Computed values

A neutral S vacancy in a sheet of AlSCl (36-atom cell) was studied in r²SCAN, where its vertical distance between the top and bottom atoms equals 3.099 Å, its average outward displacement of the defect's nearest neighbors equals -0.170 Å and its max. displacement of host atoms equals 0.215 Å. Sr₂Cu₂MgO₂Se₂ in I4/mmm (pressure: 8 GPa) was studied in GGA-PBEsol, where its electron effective mass equals 0.21 m₀. MgTa₂Ti in P4/mmm was studied in EAM (force field), where its lowest optical phonon frequency at Γ (imaginary shown as negative) equals 55.47 1/cm. SiN2 in Pa-3 was studied in r²SCAN, where its E_f equals -0.63 eV atom⁻¹. Rb₃K₃PuBr₈ in R3̄m was studied in r²SCAN+U, where its depth of the opposite-spin VBM below the overall VBM equals 4.49 eV and its conduction band edge splitting ΔEc between spin channels equals 0.10 eV. Within r²SCAN+D3(BJ)+SOC, a (001)-oriented Mg₆Ga₅Al surface in Immm (6.4 Å slab) (remark: doubtful) is found to have a density of states within about 0.2 eV of the Fermi energy of 0.313 states/eV per atom. Within r²SCAN with HSE06 band edges, Ni on Dy's site in DyPS4 in I41/acd (site 8a at 0 0.25 0.38, in the growth that favours it most) is found to have a defect formation energy of the -3 charge state for EF at the valence band edge of 8.17 eV. Within r²SCAN, Cs₂Cd₂SSe₂ in C2/m ((100)-plane biaxial strain: +2%, cell clamped out of plane) is found to have a lowest optical phonon frequency at Γ (imaginary shown as negative) of 28.54 1/cm. TiGeO₄ in Cmmm was studied in GGA-PBEsol (remark: doubtful: two programs disagree under PBEsol), where its bulk modulus K equals 227 GPa. Within PBEsol+DMFT, RhCu₂Al₄ in Cmmm is found to have a long-time d-shell moment in the paramagnet (maximum over sites) of 0.012 μ_B and a largest instantaneous d-electron local moment of 1.091 μ_B. the SrTiO₃ (110)/InGaP₂ (100) [zincblende (110)] heterojunction was studied in r²SCAN+rVV10 with HSE06 band edges, where its valence-band edge of the film above that of the substrate equals -3.09 eV and its conduction-band edge of the film above that of the substrate equals -1.53 eV. CdZr3N4 in I4/mmm was studied in HSE, where its E_f equals -1.24 eV atom⁻¹.